DFT results

| formula | symmetry | theory | remark | result |
|---|---|---|---|---|
| Ba2Mn2PO3F7 | P2_1/c, No. 14 | r²SCAN+U | - | cell volume V 893.4 Å³; number of formula units Z 4 |
| CsCd4As3 | P4/mmm, No. 123 | r²SCAN+rVV10 | - | cell volume V (Z = 1) 218.2 Å³; volume per atom 27.28 Å³ |
| AgCl4 | C2/m | r²SCAN+D3(BJ) | - | cell volume V (20 atoms) 552.1 Å³ |
| CaMnSn | P4/nmm | DFT (LDA) | not the ground state | cell volume V (6 atoms) 138.8 Å³ |